Calculated properties

CoFeF6 (P2/m); r2SCAN+U; ΔE_f -2.37 eV/atom
monoclinic Fe2LiRb2S4 (C2/m); r²SCAN; ΔE_f -1.11 eV/atom
YAuSn (P63mc); PET-OMAD-S (machine-learned potential); ΔE_f -0.90 eV/atom
tetragonal ZnMg5Se6 (P4/mmm); PBE+D3; ΔE_f -1.21 eV/atom
hexagonal AlFe3TiSc (P63mc); r²SCAN; ΔE_f -0.26 eV/atom
tetragonal Hf2Si (I4/mcm); GGA-PBEsol; ΔE_f -0.80 eV/atom [experiment: formation enthalpy = -190 kJ/mol (298 K)]
rhombohedral Sr3LiAsO6 (R-3c); r²SCAN (remark: doubtful: it includes the strain energy of another functional's geometry); ΔE_f -2.60 eV/atom
rhombohedral GeS2Br6F6 (R-3m); r2SCAN+D4; ΔE_f -1.17 eV/atom
cubic W3Nb (Pm-3m); GGA-PBEsol; ΔE_f 0.50 eV/atom
C6H9PN2 (Cm); r2SCAN+D4; ΔE_f 0.03 eV/atom
triclinic CsAs4O6F (P1); rev-vdW-DF2; ΔE_f -1.50 eV/atom
monoclinic BeCo2Re2Si (C2/m); r²SCAN; ΔE_f -0.31 eV/atom
InAuSe2, ultrathin sheet; DFT-LDA (remark: doubtful: it includes the strain energy of another functional's geometry); ΔE_f -0.14 eV/atom
Ti2O2(BO3) (C2/c); GGA-PBE; ΔE_f -2.71 eV/atom
Cs2VBr6 (I4/mmm); r2SCAN+U; ΔE_f -1.44 eV/atom
orthorhombic RhAsO (P212121); GGA-PBE; ΔE_f -0.55 eV/atom
monoclinic Fe2Se3 (Cc); r²SCAN; ΔE_f -0.31 eV/atom
hexagonal IrSeCl (P63mc); r2SCAN+rVV10; ΔE_f -0.52 eV/atom
MgZnSe2 (P3m1); SevenNet-l3i5 (machine-learned potential); ΔE_f -0.97 eV/atom
monoclinic K3WO7P (C2/m); r²SCAN; ΔE_f -2.44 eV/atom
tetragonal TaTiHf2N4 (I-4m2); RPBE; ΔE_f -1.34 eV/atom
orthorhombic PdHgO3 (Cmmm); r²SCAN; ΔE_f -0.38 eV/atom
orthorhombic MgNa2H4 (Pbam); r²SCAN; ΔE_f -0.29 eV/atom
trigonal BeMg2As2 (P3m1); r2SCAN+rVV10; ΔE_f -0.54 eV/atom